When Au3InSn [P21/m] is calculated with DFT (r2SCAN), the unscreened Drude ħω_p is 6.17 eV, the minimum unscreened ħω_p over polarizations is 6.04 eV, the ħω of the lowest plasmon is 11.17 eV, the plasmonic quality factor −ε1/ε2 at 633 nm is 0.96, the solar energy absorption of an opaque layer is 24 % and the visible transmittance T_vis at a film thickness of 10 nm is 22 %.

When YAl3O6 [C2/c] is calculated with DFT (r2SCAN), the √⟨u²⟩ per Cartesian component for Y at 0 K is 0.034 Å, the √⟨u²⟩ per Cartesian component for Al at 0 K is 0.042 Å and the √⟨u²⟩ per Cartesian component for O at 0 K is 0.052 Å.